Calculated properties

Cu$_{2}$CdSnSe$_{2}$S$_{2}$ [Fmm2], $\mathrm{Va_{Cu}}$ center, in the growth that favours it most / r²SCAN with HSE06 band edges / defect formation energy at mid-gap 0.49 eV
KLi4NbO5 [P-1], Li on K's site, in the growth that favours it most / r²SCAN with HSE06 band edges (remark: further charges may be stable) / defect formation energy at mid-gap 0.43 eV
Lu$_{2}$ZrO$_{5}$ [Cmcm], $\mathrm{Zr_{Lu}}$ center, in the growth that favours it most / r²SCAN with HSE06 band edges (remark: further charges may be stable) / defect formation energy at mid-gap -1.42 eV
In$_{2}$TeSe$_{4}$ [I4/m], $\mathrm{Se_{In}}$ center, in the growth that favours it most / r²SCAN+rVV10 with HSE06 band edges (remark: further charges may be stable) / defect formation energy at mid-gap 1.26 eV
ordered Mg$_{0.5}$Cd$_{0.5}$Se [P3m1], $\mathrm{N_{Se}}$ center, site 1b at 1/3 2/3 0.11, in the growth that favours it most / r²SCAN+rVV10 with HSE06 band edges / defect formation energy at mid-gap 2.32 eV
Si2ON2 [Cmc21], S on N's site, in the growth that favours it most / r²SCAN with HSE06 band edges / defect formation energy at mid-gap 2.65 eV
RuMo2Se4 [P-1], I on Se's site, site 2i at 0.28 0.79 0.78, in the growth that favours it most / r²SCAN with HSE06 band edges / defect formation energy at mid-gap 0.75 eV
Li2PdO2 [Immm], Li vacancy, in the growth that favours it most / r²SCAN with HSE06 band edges (remark: further charges may be stable) / defect formation energy at mid-gap 0.57 eV
ordered BeSn$_{0.5}$Si$_{0.5}$As$_{2}$ [I$\bar{4}$], $\mathrm{C_{As}}$ center, in the growth that favours it most / r²SCAN with HSE06 band edges / defect formation energy at mid-gap 2.08 eV
Tm$_{4}$O$_{4}$(BO$_{3}$)Cl [P2$_{1}$/c], $\mathrm{O_{i}}$ center, in the growth that favours it most / r²SCAN with HSE06 band edges / defect formation energy at mid-gap 0.89 eV
wurtzite GaN [P6$_{3}$mc], $\mathrm{N_{Ga}}$ center, in the growth that favours it most / r²SCAN with HSE06 band edges / defect formation energy at mid-gap 8.86 eV
CaTe2O5 [P21/c], Cl on O's site, site 4e at 0.48 0.61 0.09, in the growth that favours it most / r²SCAN with HSE06 band edges / defect formation energy at mid-gap 0.96 eV
YCuSe$_{2}$ [C2/m], $\mathrm{Cu_{i}}$ center, in the growth that favours it most / r²SCAN with HSE06 band edges / defect formation energy at mid-gap 0.75 eV
olivine-type Mg$_{2}$SiS$_{4}$, $\mathrm{Si_{i}}$ center, in the growth that favours it most / r²SCAN with HSE06 band edges / defect formation energy at mid-gap 3.87 eV
CaAs [P$\bar{6}$2m], $\mathrm{P_{As}}$ center, site 2e at 0 0 0.29, in the growth that favours it most / r²SCAN+rVV10 with HSE06 band edges / defect formation energy at mid-gap 0.11 eV
stannite Cu$_{2}$ZnSiTe$_{4}$ [I$\bar{4}$2m], $\mathrm{P_{Si}}$ center, in the growth that favours it most / r²SCAN+rVV10 with HSE06 band edges / defect formation energy at mid-gap 1.77 eV
CaFe2O4-type SrY$_{2}$O$_{4}$, $\mathrm{Pr_{Y}}$ center, site 4c at 0.08 0.25 0.39, in the growth that favours it most / r²SCAN with HSE06 band edges / defect formation energy at mid-gap 0.13 eV
Ag$_{2}$O$_{3}$ [Fdd2], $\mathrm{Cl_{O}}$ center, site 8a at 0 0 0.09, in equilibrium with the phases into which the crystal would decompose / r²SCAN with HSE06 band edges (remark: further charges may be stable) / defect formation energy at mid-gap 1.05 eV
In$_3$AlSb$_4$ [I$\bar{4}$2m, #121], Er atom occupying an In lattice site, 2a site at x = 0, y = 0, z = 0, growth conditions giving the lowest defect formation energy / r²SCAN+rVV10 with HSE06 band edges / defect formation energy at mid-gap 1.61 eV
ZnBe$_{2}$S$_{3}$ [Fdd2], $\mathrm{Al_{Zn}}$ center, in the growth that favours it most / r²SCAN with HSE06 band edges (remark: further charges may be stable) / defect formation energy at mid-gap -0.03 eV
Li2O2 [P-62m], N on O's site, site 2e at 0 0 0.31, in equilibrium with the phases into which the crystal would decompose / r²SCAN with HSE06 band edges / defect formation energy at mid-gap 3.26 eV
AgCuAl$_{2}$Se$_{4}$ [I$\bar{4}$2m], $\mathrm{H_{i}}$ center, in the growth that favours it most / r²SCAN with HSE06 band edges / defect formation energy at mid-gap 1.83 eV
BaB2Se6 [Cmce], interstitial H, in the growth that favours it most / r²SCAN with HSE06 band edges / defect formation energy at mid-gap 0.90 eV
Cs2CdSn3Se8 [P212121], Li on Cd's site, in the growth that favours it most / r²SCAN+rVV10 with HSE06 band edges (remark: further charges may be stable) / defect formation energy at mid-gap 0.55 eV
Ca5Al2Sb6 [Pbam], C on Sb's site, site 4g at 0.16 0.82 0, in the growth that favours it most / r²SCAN+rVV10 with HSE06 band edges (remark: further charges may be stable) / defect formation energy at mid-gap 2.96 eV
CuAlTe2 [I-42d], Si on Al's site, in the growth that favours it most / r²SCAN+rVV10 with HSE06 band edges / defect formation energy at mid-gap 1.09 eV
Y$_{4}$Al$_{2}$O$_{9}$ [P2$_{1}$/c], $\mathrm{Y_{Al}}$ center, site 4e at 0.35 0.68 0.89, in the growth that favours it most / r²SCAN with HSE06 band edges / defect formation energy at mid-gap 1.73 eV
chalcostibite CuSbS$_{2}$, $\mathrm{Va_{S}}$ center, site 4c at 0.12 0.25 0.32, in the growth that favours it most / r²SCAN+rVV10 with HSE06 band edges / defect formation energy at mid-gap 1.72 eV
X1 phase Y$_{2}$SiO$_{5}$, $\mathrm{Va_{O}}$ center, site 4e at 0.29 0.07 0.34, in the growth that favours it most / r²SCAN with HSE06 band edges / defect formation energy at mid-gap 0.62 eV
Sm$_{2}$O$_{2}$(CN$_{2}$) [P$\bar{3}$m1], $\mathrm{H_{i}}$ center, in the growth that favours it most / r²SCAN with HSE06 band edges / defect formation energy at mid-gap 1.70 eV
La2O2Se [P-3m1], Tm on La's site, in the growth that favours it most / r²SCAN with HSE06 band edges / defect formation energy at mid-gap 0.46 eV
ordered CdGe$_{0.5}$Si$_{0.5}$P$_{2}$ [I$\bar{4}$], $\mathrm{C_{P}}$ center, in the growth that favours it most / r²SCAN with HSE06 band edges / defect formation energy at mid-gap 2.01 eV